DFT results

crystal  space group  functional  result
Rb4H4TeSSe2  Cm, no. 8  GGA-PBEsol  volume of the conventional unit cell (24 atoms) 689.9 Å³
Pt8CoAuZn6  Cmmm, no. 65  r²SCAN  conventional cell volume 463.3 Å³; number of atoms in the cell 32
chalcopyrite CdSiAs2  -  HSEsol  conventional cell volume (Z = 4) 373.3 Å³; volume per atom 23.33 Å³
ScTh2PSe4  C2/c  r2SCAN+rVV10  cell volume (Z = 4) 804.2 Å³
AlB3N3P  Pmm2  PBE+D3(BJ)  volume of the conventional unit cell (Z = 1) 88.96 Å³
GeSn3O8  P3, no. 143  MACE-MPA-0+D3(BJ) (machine-learned potential)  unit cell volume 269.7 Å³; number of atoms in the cell 12
Li3Cu2  Fmmm  PET-MAD-S 1.6 (machine-learned potential)  unit cell volume 300.1 Å³; number of atoms in the cell 20
Hg8Se3Te5  P3m1, no. 156  GGA-PBEsol  unit cell volume 518.0 Å³; number of formula units Z 1
Ba5Ga5Sn  P-6m2, no. 187  r²SCAN  unit cell volume 342.7 Å³; number of formula units Z 1
InGaAs2  P3m1, no. 156  GGA-PBEsol  cell volume 101.7 Å³; number of formula units Z 1
NaTaN2  I-42d, no. 122  vdW-DF3-opt1  unit-cell volume 247.2 Å³; number of atoms in the cell 16
ErPtAs  P63/mmc, no. 194  r²SCAN  unit cell volume 235.4 Å³; number of formula units Z 4